Simulation summary

r2SCAN predicts that K4Tl3MnO8 in C2/m has a magnetization M of 0.00 μB/atom. MVS predicts that PuRu2Si2 in #69 (+2.4% biaxial strain in the (001) plane) (remark: not the ground state) has a magnetization M of 0.00 μB/atom.